Calculated properties

Compound & Space group & Functional & Result & experiment \\
\hline
Br2 Cl2 Pu1 & Cmmm, #65 & r2SCAN+rVV10 & magnetization 0.30 T & - \\
In1 Ru1 Sc4 & C2/c, #15 & r²SCAN & magnetization 0.075 T; spin polarisation at the Fermi level 11 % & - \\
Fe6 V7 & R3̄m, #166 & r²SCAN & magnetization 0.64 T; spin polarisation at the Fermi level 6 % & - \\
Bi2 Cs3 & C2/c, #15 & r2SCAN+rVV10 & magnetization 0.046 T; spin polarisation at the Fermi level -99 % & - \\
Fe3 Ni2 Rh2 & C2/m, #12 & r²SCAN & magnetization 1.65 T; spin polarisation at the Fermi level -66 % & - \\
Ti6Zn5In & Immm & r²SCAN & magnetization 0.36 T; spin polarisation at the Fermi level 9 % & - \\
NaCeIn2Cl6 & C2/m & r2SCAN+U & magnetization 0.038 T & - \\
Nb4 Ru5 Zr1 & P4/mmm, #123 & r²SCAN & magnetization 0.13 T; spin polarisation at the Fermi level 41 % & - \\
Se7 Sn4 U1 & Cm, #8 & r2SCAN+rVV10 & magnetization 0.067 T; spin polarisation at the Fermi level 75 % & - \\
Am1 Ba2 O6 Ta1 & R3̄, #148 & r²SCAN & magnetization 0.45 T & - \\
CuP₄O₁₁ (copper ultraphosphate) & P1̄, #2 & r²SCAN & magnetization 0.059 T & - \\
Cu3 La1 O12 Pd4 & Im3̄, #204 & r²SCAN & magnetization 0.18 T; spin polarisation at the Fermi level -11 % & - \\
Co6 La1 Zn6 & Immm, #71 & r²SCAN & magnetization 0.54 T; spin polarisation at the Fermi level -8 % & - \\
Cl9 Cs3 Pu2 & R3̄c, #167 & r2SCAN+U & magnetization 0.25 T & - \\
Li1 Ni1 Pa2 S5 & Cmc2₁, #36 & r²SCAN & magnetization 0.087 T; spin polarisation at the Fermi level 62 % & - \\
Li4CrGeO6 & C2 & r2SCAN+U & magnetization 0.23 T & - \\
Be2 Cl8 Cs1 Mn1 & P1̄, #2 & r2SCAN+U+rVV10 & magnetization 0.17 T & - \\
Ca1 La2 Nb1 O6 & R3̄, #148 & r²SCAN & magnetization 0.082 T & - \\
Cd1 Cl6 In1 Pu1 & P3̄1c, #163 & r2SCAN+U & magnetization 0.20 T & - \\
Cl1 H3 Ni2 O3 & R3̄m, #166 & r2SCAN+U & magnetization 0.49 T & - \\
Mn5B3 & I4/mcm & r²SCAN & magnetization 1.38 T; spin polarisation at the Fermi level 35 % & - \\
Li4 Np3 S8 Sc1 & R3̄m, #166 & r²SCAN & magnetization 0.42 T & - \\
Re1 Ru1 Ta3 & P4/mmm, #123 & r²SCAN & magnetization 0.037 T; spin polarisation at the Fermi level 23 % & - \\
Cl1 F2 Pu1 & Cmcm, #63 & r²SCAN & magnetization 0.82 T & - \\
Al1 Ba1 Cu1 & P4/nmm, #129 & r2SCAN+rVV10 & magnetization 0.045 T; spin polarisation at the Fermi level -5 % & - \\
Mo1 Na1 O8 Pu1 Se1 & I4̄, #82 & r2SCAN+U & magnetization 0.37 T & - \\
Cs3 Mn3 O16 V4 & P1̄, #2 & r2SCAN+U & magnetization 0.32 T & - \\
Mn1 Sc2 Si2 Ti1 & P4̄m2, #115 & r²SCAN & magnetization 0.15 T; spin polarisation at the Fermi level -30 % & - \\
Pu3 Rb4 Se8 Zr1 & R3̄m, #166 & r2SCAN+rVV10 & magnetization 0.38 T; spin polarisation at the Fermi level 100 % & - \\
hexagonal Y₂Co₁₇ & - & r²SCAN & magnetization 1.39 T; spin polarisation at the Fermi level -67 % & saturation magnetisation = 1.27 T (Th2Ni17 type, 298 K) \\
beta-europium orthosilicate & - & r²SCAN & magnetization 1.68 T & Eu2SiO4 (orthorhombic, Pnma): saturation moment per atom = 1.71 μB (powder, 0 K) \\
Ag1 Pu2 Rb1 S4 & Cmcm, #63 & r2SCAN+rVV10 & magnetization 0.57 T & - \\